Calculated properties

[r2SCAN] Na2Hf(PO4)2 (space group P-3): mean Bader basin volume (Na) = 9.5 Å³, mean Bader basin volume (Hf) = 9.9 Å³, mean Bader basin volume (P) = 2.8 Å³, mean Bader basin volume (O) = 16.8 Å³
[r2SCAN] BaAgF6 (space group P-1): mean Bader basin volume (Ag) = 11.0 Å³, mean Bader basin volume (Ba) = 23.0 Å³, mean Bader basin volume (F) = 13.6 Å³
[r2SCAN] MnFeN2 (space group R3m): mean Bader basin volume (Mn) = 9.3 Å³, mean Bader basin volume (Fe) = 9.4 Å³, mean Bader basin volume (N) = 12.2 Å³
[r2SCAN] LaNi2Sb2 (space group C2/m): mean Bader basin volume (La) = 22.8 Å³, mean Bader basin volume (Ni) = 14.9 Å³, mean Bader basin volume (Sb) = 25.2 Å³
[r2SCAN] Sr2Pd5Sb3 (space group Ibam): mean Bader basin volume (Sr) = 19.1 Å³, mean Bader basin volume (Pd) = 22.4 Å³, mean Bader basin volume (Sb) = 24.9 Å³
[r2SCAN+rVV10] SrTeSe2 (space group Pmn21): mean Bader basin volume (Sr) = 20.2 Å³, mean Bader basin volume (Te) = 33.9 Å³, mean Bader basin volume (Se) = 35.8 Å³
[r2SCAN+rVV10] Tl2BaCaI6 (space group R3): mean Bader basin volume (Tl) = 34.7 Å³, mean Bader basin volume (Ba) = 29.6 Å³, mean Bader basin volume (Ca) = 14.8 Å³, mean Bader basin volume (I) = 55.8 Å³
[r2SCAN+rVV10] BaAl4Te7 (space group Pmn21): mean Bader basin volume (Ba) = 33.1 Å³, mean Bader basin volume (Al) = 8.3 Å³, mean Bader basin volume (Te) = 47.7 Å³
[r2SCAN] ScRh2PdB (space group P4/mmm): mean Bader basin volume (Sc) = 10.5 Å³, mean Bader basin volume (Rh) = 17.9 Å³, mean Bader basin volume (Pd) = 17.3 Å³, mean Bader basin volume (B) = 6.1 Å³
[r2SCAN+rVV10] RbKSn2Bi2 (space group P3m1): mean Bader basin volume (Rb) = 31.8 Å³, mean Bader basin volume (K) = 24.1 Å³, mean Bader basin volume (Sn) = 42.0 Å³, mean Bader basin volume (Bi) = 46.8 Å³
[r2SCAN] Y2Pt3Al4Si (space group P-4m2): mean Bader basin volume (Y) = 15.6 Å³, mean Bader basin volume (Pt) = 33.1 Å³, mean Bader basin volume (Al) = 7.0 Å³, mean Bader basin volume (Si) = 23.1 Å³
[r2SCAN] Zr4Nb2C3As3 (space group C2/c): mean Bader basin volume (Zr) = 12.7 Å³, mean Bader basin volume (Nb) = 13.3 Å³, mean Bader basin volume (C) = 14.3 Å³, mean Bader basin volume (As) = 22.7 Å³